Computed values

According to PET-OMAD-S (machine-learned potential), Te_{P} (site 2 of 3) in In7P3As3Sb (Imm2) (1/6 substitution) has a substitution energy of 0.04 eV.
At the DFT (PBEsol) level, O_{N} in Zr2Hf3C4N (R-3m) (1/4 substitution) shows a substitution energy of -1.76 eV.
According to PET-OMat-S (machine-learned potential), In_{Mn} in L21 Co2MnGe (1/8 substitution) has a substitution energy of 1.80 eV.
According to r2SCAN+SOC, Mo substituting for Hf in HfNb2P (Cmcm) (1 in 6) has a substitution energy of 1.53 eV.
According to r2SCAN-L, Ir_{Cr} in L12-ordered Pt3Cr (1/8 substitution) (remark: doubtful: it includes the strain energy of another functional's geometry) has a substitution energy of 1.68 eV.
According to hybrid DFT (HSE06), Sb substituting for As in BaLaNi2As2 (P-3m1) (1 in 8) (remark: doubtful: it includes the strain energy of another functional's geometry) has a substitution energy of 0.56 eV.
At the MACE-MPA-0 (machine-learned potential) level, Pt_{Pd} (site 1 of 3) in AlGa3Pd4La2 (C222) (1/12 substitution) (remark: doubtful: it relaxed to a cell whose proportions differ from the given one's by over 8%) shows a substitution energy of -0.37 eV.
According to DFT (PBEsol), Mn_{Co} (6-fold site) in Co2NiO4 (Imma) (1/8 substitution) (remark: doubtful) has a substitution energy of -1.39 eV.
At the r2SCAN+D3(BJ)+SOC level, Sn substituting for Sb in Hf4SbAs2P (P-6m2) (1 in 4) (remark: doubtful: it includes the strain energy of another functional's geometry) shows a substitution energy of 0.74 eV.
According to DFT (r2SCAN), Te_{Se} (5-fold site) in Y2CaSe4 (P2/m) (1/16 substitution) has a substitution energy of 0.97 eV.
According to DFT (r2SCAN), Cu_{Ni} (site 1 of 3) in Ni5Co4Fe3 (P2/m) (1/10 substitution) has a substitution energy of 0.38 eV.
At the DFT (PBEsol) level, a B atom occupying a Cu lattice site in beta-CuCNS (P6_3mc, No. 186) (1/8 substitution) (remark: doubtful) shows a substitution energy of 3.47 eV.
At the hybrid DFT (HSE06) level, P_{Se} (6-fold site) in Y4Se3O2 (C2/m) (1/9 substitution) shows a substitution energy of -0.32 eV.
At the SevenNet-0 (machine-learned potential) level, Zr_{La} in BiLaNa2Te4 (P2/m) (1/4 substitution) shows a substitution energy of 1.78 eV.
At the r2SCAN+rVV10 level, I_{Te} (site 6 of 7) in TiZr3SeTe7 (P3m1) (1/21 substitution) shows a substitution energy of -0.49 eV.
According to hybrid DFT (HSE06), Pb substituting for In in Zn2In3AlO8 (R-3m) (1 in 6) (remark: doubtful: it includes the strain energy of another functional's geometry) has a substitution energy of 3.43 eV.
According to hybrid DFT (HSE06), Si_{S} in famatinite Cu3SbS4 (I-42m) (1/16 substitution) has a substitution energy of 2.58 eV.
At the DFT (LDA) level, Pt_{Ti} (site 2 of 2) in gamma-Ti3O5 (1/12 substitution) (remark: doubtful: it includes the strain energy of another functional's geometry) shows a substitution energy of 6.17 eV.
According to DFT (PBEsol), Sb_{S} (6-fold site) in ZrMg6S8 (I4/mmm) (1/16 substitution) has a substitution energy of 4.26 eV.
According to DFT (r2SCAN), La_{Ba} in Y2BaO4 (Cmcm) (1/4 substitution) has a substitution energy of -0.12 eV.
At the r2SCAN+SOC level, Ta substituting for Zr (13-fold site) in Zr6CoIn2 (P-62m) (1 in 18) shows a substitution energy of 0.95 eV.
According to DFT (LDA), Sc_{Y} (12-fold site) in InCuY4 (P2_1/m) (1/16 substitution) (remark: doubtful: it includes the strain energy of another functional's geometry) has a substitution energy of 0.12 eV.
At the r2SCAN+SOC level, Rb_{Ba} in Cd2Ba (Imma) (1/8 substitution) (remark: doubtful: it includes the strain energy of another functional's geometry) shows a substitution energy of 1.06 eV.
At the SOGGA level, P substituting for C in V4In2CN (P-3m1) (1 in 4) (remark: doubtful: it includes the strain energy of another functional's geometry) shows a substitution energy of 1.30 eV.
At the DFT (PBEsol) level, Ge_{As} (5-fold site) in Ag4Ba2SbAs3 (C222) (1/9 substitution) shows a substitution energy of 0.71 eV.
According to DFT (r2SCAN), Se_{I} in H6AlO4I (C2/c) (1/4 substitution) has a substitution energy of 2.33 eV.
According to DFT (PBEsol), Tl_{Al} (site 2 of 3) in Al3GaIn2As6 (P1) (1/12 substitution) has a substitution energy of 1.30 eV.
At the hybrid DFT (HSE06) level, P_{Se} (3-fold site) in Bi2Se3O10 (C2/c) (1/6 substitution) shows a substitution energy of -4.16 eV.
At the DFT (r2SCAN) level, H substituting for O (2-fold site) in MgV2O6 (C2/m) (1 in 36) (remark: doubtful: it includes the strain energy of another functional's geometry) shows a substitution energy of 3.74 eV.
At the DFT (PBEsol) level, Li substituting for Mg in MgZrRuRh (P4mm) (1 in 8) shows a substitution energy of 1.04 eV.
At the rVV10 level, As_{Se} (site 1 of 3) in W3TaS2Se6 (P-6m2) (1/18 substitution) shows a substitution energy of 1.57 eV.
According to hybrid DFT (HSE06), Ge_{B} in GaIn4BAs6 (P1) (1/4 substitution) (remark: doubtful: it includes the strain energy of another functional's geometry) has a substitution energy of -1.50 eV.